crystal & space group & theory & result \\
\hline
AgRb$_3$Cs$_2$Cl$_6$ & C2/m, no. 12 & r2SCAN+rVV10 & average QTAIM atomic volume of Cs 38.8 Å^3; average QTAIM atomic volume of Rb 29.2 Å^3; average QTAIM atomic volume of Ag 24.7 Å^3; average QTAIM atomic volume of Cl 37.3 Å^3 \\
alpha-HfSb$_2$ & - & r2SCAN & average QTAIM atomic volume of Hf 15.6 Å^3; average QTAIM atomic volume of Sb 28.7 Å^3 \\
BaGe$_3$ & P6$_3$/mmc, no. 194 & r2SCAN & average QTAIM atomic volume of Ba 27.9 Å^3; average QTAIM atomic volume of Ge 25.5 Å^3 \\
Ba3SrAg & P21/m & r2SCAN & average QTAIM atomic volume of Ba 49.5 Å^3; average QTAIM atomic volume of Sr 62.6 Å^3; average QTAIM atomic volume of Ag 56.7 Å^3 \\
Ag$_3$Ge$_5$P$_6$ & I-43m, no. 217 & r2SCAN & average QTAIM atomic volume of Ag 19.1 Å^3; average QTAIM atomic volume of Ge 17.5 Å^3; average QTAIM atomic volume of P 22.2 Å^3 \\
TiNb & Pmma & r2SCAN & average QTAIM atomic volume of Ti 13.8 Å^3; average QTAIM atomic volume of Nb 21.6 Å^3 \\
Sn$_3$Pd$_{12}$Ca & P4/mmm, no. 123 & r2SCAN & average QTAIM atomic volume of Ca 11.4 Å^3; average QTAIM atomic volume of Pd 16.9 Å^3; average QTAIM atomic volume of Sn 15.5 Å^3 \\
Au$_2$PdSr$_6$ & Pnnm, no. 58 & r2SCAN & average QTAIM atomic volume of Sr 32.4 Å^3; average QTAIM atomic volume of Pd 54.8 Å^3; average QTAIM atomic volume of Au 60.1 Å^3 \\
C$_{16}$H$_{15}$FN$_4$O & P-1, no. 2 & r2SCAN+rVV10 & average QTAIM atomic volume of C 9.3 Å^3; average QTAIM atomic volume of H 5.6 Å^3; average QTAIM atomic volume of O 18.6 Å^3; average QTAIM atomic volume of N 13.3 Å^3; average QTAIM atomic volume of F 16.5 Å^3 \\
Ti3Te & I-4 & r2SCAN & average QTAIM atomic volume of Ti 14.8 Å^3; average QTAIM atomic volume of Te 29.2 Å^3 \\
Cu$_2$KCsI$_4$ & I222, no. 23 & r2SCAN+rVV10 & average QTAIM atomic volume of Cs 37.8 Å^3; average QTAIM atomic volume of K 23.9 Å^3; average QTAIM atomic volume of Cu 20.1 Å^3; average QTAIM atomic volume of I 51.4 Å^3 \\
CuNi$_4$Ca$_2$Ge$_3$ & P-4m2, no. 115 & r2SCAN & average QTAIM atomic volume of Ca 12.9 Å^3; average QTAIM atomic volume of Ni 15.3 Å^3; average QTAIM atomic volume of Cu 14.7 Å^3; average QTAIM atomic volume of Ge 18.9 Å^3 \\
Ca3Mg4Au4 & Immm & r2SCAN & average QTAIM atomic volume of Ca 14.9 Å^3; average QTAIM atomic volume of Mg 8.0 Å^3; average QTAIM atomic volume of Au 43.9 Å^3 \\
Al$_2$Ru$_3$B$_2$ & Cmmm, no. 65 & r2SCAN & average QTAIM atomic volume of Ru 18.0 Å^3; average QTAIM atomic volume of Al 4.8 Å^3; average QTAIM atomic volume of B 7.1 Å^3 \\
InSc$_2$C & P6$_3$/mmc, no. 194 & r2SCAN & average QTAIM atomic volume of Sc 11.2 Å^3; average QTAIM atomic volume of In 33.7 Å^3; average QTAIM atomic volume of C 18.1 Å^3 \\
Sn$_3$Pd$_9$Ca$_2$ & Cmcm, no. 63 & r2SCAN & average QTAIM atomic volume of Ca 13.4 Å^3; average QTAIM atomic volume of Pd 19.5 Å^3; average QTAIM atomic volume of Sn 18.1 Å^3 \\